Simulation summary

Compound; Symmetry; System; Functional; Isomer shift against EuF3 (Eu) [mm/s]
EuAu3(CN)6·3H2O; P63/mcm; europium-151 Mössbauer spectra; r²SCAN+rVV10; -2.4